DFT results

r²SCAN gives Ti₄Mo₃Zn (Pmmm, no. 47) a titanium 3d density of states at the Fermi energy per eV per titanium atom of 0.97, a molybdenum 4d density of states at the Fermi energy per eV per molybdenum atom of 1.10 and a zinc 3d density of states at the Fermi energy per eV per zinc atom of 0.026.

r²SCAN predicts that CaAu₈In₃ (R3m, no. 160) has a calcium 3d density of states at the Fermi energy per eV per calcium atom of 0.38, a gold 5d density of states at the Fermi energy per eV per gold atom of 0.16, an indium 5s density of states at the Fermi energy per eV per indium atom of 0.13 and an indium 5p density of states at the Fermi energy per eV per indium atom of 0.87.

r²SCAN predicts that Re₂P (Pnma, no. 62) has a rhenium 5d density of states at the Fermi energy per eV per rhenium atom of 0.55 and a phosphorus 3p density of states at the Fermi energy per eV per phosphorus atom of 0.079.

r²SCAN gives MgPd₄Cu₃ (P4/mmm, no. 123) a palladium 4d density of states at the Fermi energy per eV per palladium atom of 0.13 and a copper 3d density of states at the Fermi energy per eV per copper atom of 0.13.

r2SCAN+rVV10 predicts that GaBi (Cmcm, no. 63) has a gallium 4s density of states at the Fermi energy per eV per gallium atom of 0.091, a gallium 4p density of states at the Fermi energy per eV per gallium atom of 0.28, a bismuth 6s density of states at the Fermi energy per eV per bismuth atom of 0.039 and a bismuth 6p density of states at the Fermi energy per eV per bismuth atom of 0.46.

r²SCAN gives SrAg₃In₉ (C2/m, no. 12) a strontium 4d density of states at the Fermi energy per eV per strontium atom of 0.31, a silver 4d density of states at the Fermi energy per eV per silver atom of 0.054, an indium 5s density of states at the Fermi energy per eV per indium atom of 0.15 and an indium 5p density of states at the Fermi energy per eV per indium atom of 0.29.

r²SCAN gives SrRh₆Si₃As (P6̄m2, no. 187) a strontium 4d density of states at the Fermi energy per eV per strontium atom of 0.24, a rhodium 4d density of states at the Fermi energy per eV per rhodium atom of 0.38, a silicon 3p density of states at the Fermi energy per eV per silicon atom of 0.16, an arsenic 4s density of states at the Fermi energy per eV per arsenic atom of 0.073 and an arsenic 4p density of states at the Fermi energy per eV per arsenic atom of 0.14.

r²SCAN predicts that ScTiRhIr (F4̄3m, no. 216) has a scandium 3d density of states at the Fermi energy per eV per scandium atom of 0.32, a titanium 3d density of states at the Fermi energy per eV per titanium atom of 1.03, a rhodium 4d density of states at the Fermi energy per eV per rhodium atom of 0.89 and an iridium 5d density of states at the Fermi energy per eV per iridium atom of 0.47.

r²SCAN gives Hf3Fe5P4 (Pm) a hafnium 5d density of states at the Fermi energy per eV per hafnium atom of 0.28, an iron 3d density of states at the Fermi energy per eV per iron atom of 0.69 and a phosphorus 3p density of states at the Fermi energy per eV per phosphorus atom of 0.067.

r²SCAN gives Tb₂Co₃Si₅ (C2/c, no. 15) a terbium 5d density of states at the Fermi energy per eV per terbium atom of 0.32, a cobalt 3d density of states at the Fermi energy per eV per cobalt atom of 0.53 and a silicon 3p density of states at the Fermi energy per eV per silicon atom of 0.14.

r²SCAN gives Li₁₅Pd₄ (I4̄3d, no. 220) a palladium 4d density of states at the Fermi energy per eV per palladium atom of 0.097.

r²SCAN predicts that Y₆Ni₂Pt (Immm, no. 71) has an yttrium 4d density of states at the Fermi energy per eV per yttrium atom of 0.78, a nickel 3d density of states at the Fermi energy per eV per nickel atom of 0.26 and a platinum 5d density of states at the Fermi energy per eV per platinum atom of 0.13.

r²SCAN gives FePd₆Cu₂ (C2/m, no. 12) an iron 3d density of states at the Fermi energy per eV per iron atom of 0.40, a palladium 4d density of states at the Fermi energy per eV per palladium atom of 0.46 and a copper 3d density of states at the Fermi energy per eV per copper atom of 0.15.

r²SCAN gives Ba₄ZnIr₃O₁₂ (R3̄m, no. 166) a barium 5d density of states at the Fermi energy per eV per barium atom of 0.11, a zinc 3d density of states at the Fermi energy per eV per zinc atom of 0.021, an iridium 5d density of states at the Fermi energy per eV per iridium atom of 1.69 and an oxygen 2p density of states at the Fermi energy per eV per oxygen atom of 0.37.

r²SCAN predicts that La₃Y₂In₃ (Immm, no. 71) has a lanthanum 5d density of states at the Fermi energy per eV per lanthanum atom of 1.34, a lanthanum 4f density of states at the Fermi energy per eV per lanthanum atom of 0.11, an yttrium 4d density of states at the Fermi energy per eV per yttrium atom of 1.08, an indium 5s density of states at the Fermi energy per eV per indium atom of 0.052 and an indium 5p density of states at the Fermi energy per eV per indium atom of 0.58.

r²SCAN predicts that WNiPt₁₄ (P4/mmm, no. 123) has a tungsten 5d density of states at the Fermi energy per eV per tungsten atom of 0.78, a nickel 3d density of states at the Fermi energy per eV per nickel atom of 1.07 and a platinum 5d density of states at the Fermi energy per eV per platinum atom of 1.03.

r²SCAN gives La₄Ag₂InAl (R3̄m, no. 166) a lanthanum 5d density of states at the Fermi energy per eV per lanthanum atom of 1.10, a lanthanum 4f density of states at the Fermi energy per eV per lanthanum atom of 0.085, a silver 4d density of states at the Fermi energy per eV per silver atom of 0.093, an indium 5s density of states at the Fermi energy per eV per indium atom of 0.025, an indium 5p density of states at the Fermi energy per eV per indium atom of 0.66 and an aluminum 3p density of states at the Fermi energy per eV per aluminum atom of 0.67.

r²SCAN predicts that HfTiFe4 (P-3m1) has a hafnium 5d density of states at the Fermi energy per eV per hafnium atom of 0.41, a titanium 3d density of states at the Fermi energy per eV per titanium atom of 0.50 and an iron 3d density of states at the Fermi energy per eV per iron atom of 0.39.

r²SCAN predicts that CeTcMnSi₂ (I4̄m2, no. 119) has a cerium 5d density of states at the Fermi energy per eV per cerium atom of 0.36, a cerium 4f density of states at the Fermi energy per eV per cerium atom of 0.97, a technetium 4d density of states at the Fermi energy per eV per technetium atom of 0.87, a manganese 3d density of states at the Fermi energy per eV per manganese atom of 0.30 and a silicon 3p density of states at the Fermi energy per eV per silicon atom of 0.10.

r²SCAN gives Ag₇Ge (Fm3̄m, no. 225) a silver 4d density of states at the Fermi energy per eV per silver atom of 0.044, a germanium 4s density of states at the Fermi energy per eV per germanium atom of 0.084 and a germanium 4p density of states at the Fermi energy per eV per germanium atom of 0.57.

r²SCAN gives Mg₆PtAu₅ (Immm, no. 71) a platinum 5d density of states at the Fermi energy per eV per platinum atom of 0.21 and a gold 5d density of states at the Fermi energy per eV per gold atom of 0.049.

r²SCAN gives Ta₆Nb₃Au (P2₁/m, no. 11) a tantalum 5d density of states at the Fermi energy per eV per tantalum atom of 0.77, a niobium 4d density of states at the Fermi energy per eV per niobium atom of 0.83 and a gold 5d density of states at the Fermi energy per eV per gold atom of 0.13.

r²SCAN gives KEu₂F₈ (C2/m, no. 12) a europium 5d density of states at the Fermi energy per eV per europium atom of 0.008, a europium 4f density of states at the Fermi energy per eV per europium atom of 3.27 and a fluorine 2p density of states at the Fermi energy per eV per fluorine atom of 0.29.

r²SCAN predicts that TaRhIrAl (I4̄m2, no. 119) has a tantalum 5d density of states at the Fermi energy per eV per tantalum atom of 0.38, a rhodium 4d density of states at the Fermi energy per eV per rhodium atom of 0.19, an iridium 5d density of states at the Fermi energy per eV per iridium atom of 0.10 and an aluminum 3p density of states at the Fermi energy per eV per aluminum atom of 0.086.